First-principles data

Cs2KScBr6 (Fm-3m) was studied in r2SCAN, where its E_form equals -2.05 eV per atom.